| Compound | Symmetry | System | Functional | Remark | max. principal κL (300 K, BTE, r2SCAN) [W/m·K] | Isotropic average of the lattice thermal conductivity tensor at 300 K without isotopic disorder (phonon Boltzmann equation, r2SCAN meta-GGA) [W/m·K] | BTE-calculated LTC along the a axis at 300 K using r2SCAN [W/m·K] | Lattice contribution to the thermal conductivity along b at 300 K (Boltzmann transport, r2SCAN meta-GGA) [W/m·K] | Lattice thermal conductivity along the c axis at 300 K (BTE, r2SCAN) [W/m·K] |
|---|---|---|---|---|---|---|---|---|---|
| CuCdPtTiO6 | P2221 | temperature: 300 | r2SCAN+rVV10 | without scattering by spins | 8.24 | 6.19 | 8.24 | 4.04 | 6.12 |